Simulation summary

## C4H4BaO6 [P212121]
r2SCAN+rVV10 results
ΔHf: -1.3 eV per atom

## beta-WB, (130) slab
r2SCAN+rVV10 results
surface energy per unit area: 2.9 J/m2

## PdMnTlCl6 [P1]
r2SCAN+U+rVV10 results
hole eff. mass (19° from [011]): 2.8 m_0
hole eff. mass (4° from [1−10]): 3.4 m_0
hole eff. mass (20° from [11−1]): 9.3 m_0

## Ru3Mn [P63/mmc]
r2SCAN+DMFT at 600 K with a fixed double counting, paramagnetic results
energy gap from paramagnetic DMFT: 0.0 eV
ratio of the DMFT effective mass to the band mass: 1.50
DMFT-calculated electronic heat capacity coefficient per f.u.: 13.7 mJ/(mol K²)
largest DMFT instantaneous local moment m_inst along the spin quantisation axis: 2.31 Bohr magnetons
maximum persistent local magnetic moment along one axis in the paramagnetic state (DMFT): 0.70 Bohr magnetons

## VK3O3S [P21/m], barium atom occupying a potassium lattice site, lattice site 2e (0.26, 0.25, 0.5), growth environment where the defect forms most readily
r2SCAN with HSE06 band edges results
remark: further charges may be stable
formation energy at the VBM for charge state +1: -2.44 eV
formation energy at the VBM for charge state 0: 0.95 eV

## AuPd7Te2 [I4/mmm]
r2SCAN results
average Pd Bader charge: -0.07 e
average Au Bader charge: -0.19 e
average Te Bader charge: 0.33 e

## CrF6 [R-3], P = 1 GPa
r2SCAN+rVV10 results
density: 3.436 g/cm3
average nearest-neighbor distance ⟨dNN⟩: 1.725 Å
shortest Cr–neighbor distance in the first coordination shell: 1.725 Å
longest Cr–neighbour distance in the first coordination sphere: 1.725 Å

## K2Gd4Cu4S9 [C2/m]
r2SCAN results
Weiss temperature: -15 K

## Cd3(AsO4)2 [P21/c], Li on Cd's site, site 4e at 0.36 0.69 0.63
r2SCAN with HSE06 band edges results
remark: further charges may be stable
zero-phonon energy for electron capture at a centre of charge 0: 2.34 eV
E_rel (e⁻ capture at q = 0): 1.63 eV
average vibrational quantum for electron capture by a centre of charge 0: 50 meV
lower limit on the Huang–Rhys factor for electron capture by a center of charge 0: 32.6
classical ΔEb for nonradiative electron capture at charge 0: 0.08 eV

## CuLiS [P63/mmc]
vdW-DF-cx results
lowest zone-centre optic mode frequency (negative when imaginary): -64.23 cm-1

## TiIn2MnO6 [R3]
r2SCAN+U shifted to the HSE06 gap results
calculated absorption onset relative to the band gap: 0.44 eV
threshold energy for direct absorption of 10 per micrometer: 3.41 eV
direct optical absorption coefficient α at λ = 589 nm: 0.00 per μm
ideal solar cell efficiency for a 0.5 μm thick absorber with direct absorption only: 4.0 %

## Ta4Hf3C7 [Cm], nitrogen atom occupying a carbon lattice site (site 6 of 7), 1 of 21 replaced
PBEsol results
substitution energy E_sub: -1.5 eV

## Ru3Ta [Imm2]
r2SCAN results
imaginary dielectric function ε2 (interband only) at 0.5 eV: 66
imaginary dielectric function ε2 (interband only) at 0.75 eV: 58
imaginary dielectric function ε2 (interband only) at 1 eV: 58
imaginary dielectric function ε2 (interband only) at 1.25 eV: 54
imaginary dielectric function ε2 (interband only) at 1.5 eV: 50
imaginary dielectric function ε2 (interband only) at 2 eV: 43

## ordered K0.5Li0.5FeP [P4mm]
r2SCAN results
worst-axis ρ0λ: 220 ×10⁻¹⁶ Ω m²

## AgPt3Ba2Ge4 [P-4m2]
r2SCAN results
mean atomic volume: 21 Å³ per atom

## Hf2MgLi2N4 [Pm]
r2SCAN results
density: 7.56 g/cm3
decomposition energy (negative if stable): 76 meV atom⁻¹
cohesive energy (E_coh): 5.53 eV per atom

## RbK2AlF6 [P21/c]
r2SCAN results
distance to the convex hull: 32 meV atom⁻¹
cohesive energy (E_coh): 4.54 eV per atom
density: 3.09 g/cm3

## GaFeCu2S4 [I-42m]
HSE06 results
calculated band gap: 1.4 eV

## Cd2Zn4S3Se3 [Pm], neutral Zn vacancy (site 2 of 4), 24-atom cell
HSE06 results
remark: doubtful: the run may have ended in a false, metastable or unconverged electronic or spin state
calculated largest Eg near the Fermi energy: 2.206 eV
calculated E_gap (HOMO-LUMO): 0.000 eV

## ordered Sc0.125Ga0.875N [Cm], N 1s core level
HSE06 results
EB referred to the valence-band maximum (VBM): 394.22 eV

## 1T-VSe2 [P-3m1]
vdW-DF3-opt2 results
lattice parameter a: 3.328 Å
lattice parameter c: 6.104 Å
experiment: a = 3.352 Å

## polar orthorhombic ZrO2, nitrogen atom occupying an oxygen lattice site, Wyckoff 4a (0.13, 0.43, 0.36), at the chemical potential limit that most favors the defect
r2SCAN with HSE06 band edges results
remark: further charges may be stable
formation energy at the VBM for charge state +3: -2.88 eV
formation energy at the VBM for charge state +2: -1.37 eV
formation energy at the VBM for charge state +1: 0.41 eV
formation energy at the VBM for charge state 0: 2.09 eV
formation energy at the VBM for charge state -1: 4.29 eV

## NH4VBr3 [P63]
r2SCAN results
mean-field ordering temperature: 385 K
Weiss temperature: -325 K

## Mg3MoPd12 [P4/mmm]
r2SCAN results
bulk modulus B: 157 GPa

## Ac [Fm-3m]
r2SCAN results
remark: metallic, and in good metals electrons carry most of the heat
bulk-to-shear modulus ratio: 2.05
longitudinal wave velocity: 2.12 km/s
transverse acoustic velocity: 1.15 km/s
vm: 1.29 km/s
Debye temp.: 107 K
κL,min: 0.19 W/m·K

## AgCoF4 [Cmmm]
r2SCAN+U results
remark: elastically unstable
elastic stiffness constant C44: 20.3 GPa
elastic stiffness constant C55: 2.1 GPa
elastic stiffness constant C66: -1.1 GPa

## Zr3GeO8 [I-42m], electrons
HSE06 + SOC results
maximum S²σ/τ at 300 K: 22 ×10¹⁰ W/(m K² s)
maximum S²σ/τ at 600 K: 46 ×10¹⁰ W/(m K² s)
maximum S²σ/τ at 900 K: 53 ×10¹⁰ W/(m K² s)

## BiUTe [P4/nmm], ε_biax = +3% in the (001) plane
PBEsol results
out-of-plane strain normal to (001): -1.413 %

## IrUGe [Pnma]
r2SCAN results
density of electronic states at εF: 0.49 per eV per atom

## Cu2Y2O2TeSe [P4mm]
r2SCAN results
magnitude of the O quadrupole coupling constant: 0.415 MHz
O NQR frequency ν_NQR (highest line): 0.116 MHz
principal EFG component Vzz at the Te site: 15.2 ×10²¹ V/m²
(Vxx − Vyy)/Vzz at the Te site: 0.00
principal EFG component Vzz at the Se site: -0.54 ×10²¹ V/m²
(Vxx − Vyy)/Vzz at the Se site: 0.00

## PuAuBr6 [C2/m]
r2SCAN+rVV10 shifted to the HSE06 gap results
calculated absorption onset relative to the band gap: 0.18 eV
direct optical absorption coefficient α at λ = 589 nm: 3.3 per μm
ideal solar cell efficiency for a 0.5 μm thick absorber with direct absorption only: 25.8 %

## YFe3Ge2 [C2/m]
r2SCAN results
average Y Bader charge: 1.64 e
average Fe Bader charge: 0.09 e
average Ge Bader charge: -0.96 e